Calculated properties

CoAu$_2$F$_8$ (space group C2/m, no. 12) / r2SCAN+U+rVV10 / spin polarisation of current: -13 %